{"formula": "stephanite (Ag5SbS4)", "case": "V_Ag center, Wyckoff site 8b, x = 0.19, y = 0.06, z = 0.35, growth conditions minimizing the defect formation energy", "xc": "r2SCAN with HSE06 band edges", "E_f(q = 0, EF = E_VBM) [eV]": 0.77, "E_f(q = -1, EF = E_VBM) [eV]": 0.81}
{"formula": "YAP (AlYO3)", "case": "Eu_Y center, at the chemical potential limit most favorable to the defect", "xc": "r2SCAN with HSE06 band edges", "E_f(q = +1, EF = E_VBM) [eV]": -0.74, "E_f(q = -1, EF = E_VBM) [eV]": 4.09}
{"formula": "CuBi2SbO6", "sg": "P2_1/c", "case": "Cu_Bi center, at the chemical potential limit most favorable to the defect", "xc": "r2SCAN with HSE06 band edges", "remark": "further charges may be stable", "E_f(q = 0, EF = E_VBM) [eV]": 1.06, "E_f(q = -1, EF = E_VBM) [eV]": 1.71, "E_f(q = -2, EF = E_VBM) [eV]": 3.20, "E_f(q = -4, EF = E_VBM) [eV]": 7.42}
{"formula": "BiSiTe3", "sg": "R-3", "case": "O_Te center, at the chemical potential limit most favorable to the defect", "xc": "r2SCAN+rVV10 with HSE06 band edges", "E_f(q = 0, EF = E_VBM) [eV]": 2.33, "E_f(q = -1, EF = E_VBM) [eV]": 3.47, "E_f(q = -2, EF = E_VBM) [eV]": 4.88}
{"formula": "chalcopyrite CuGaSe2", "sg": "I-42d", "case": "Mg on Cu's site, in the growth that favours it most", "xc": "r2SCAN with HSE06 band edges", "remark": "further charges may be stable", "E_f(q = +1, EF = E_VBM) [eV]": -0.27, "E_f(q = 0, EF = E_VBM) [eV]": 1.07}
{"formula": "Cs2Ac2ZrSe6", "sg": "C2/m", "case": "Se vacancy, site 8j at 0.21 0.15 0.69, in the growth that favours it most", "xc": "r2SCAN+rVV10 with HSE06 band edges", "remark": "further charges may be stable", "E_f(q = +2, EF = E_VBM) [eV]": -1.42, "E_f(q = +1, EF = E_VBM) [eV]": 0.39}
{"formula": "Ca2Hf7O16", "sg": "R-3", "case": "interstitial Hf, in the growth that favours it most", "xc": "r2SCAN with HSE06 band edges", "E_f(q = +4, EF = E_VBM) [eV]": -11.10, "E_f(q = +3, EF = E_VBM) [eV]": -7.66, "E_f(q = +2, EF = E_VBM) [eV]": -3.74, "E_f(q = +1, EF = E_VBM) [eV]": 0.57}
{"formula": "NH4CsF2", "sg": "Pnma", "case": "Ho_Cs center, Δμ from equilibrium with the host's decomposition products", "xc": "r2SCAN with HSE06 band edges", "remark": "further charges may be stable", "E_f(q = +2, EF = E_VBM) [eV]": -7.85, "E_f(q = +1, EF = E_VBM) [eV]": -2.26}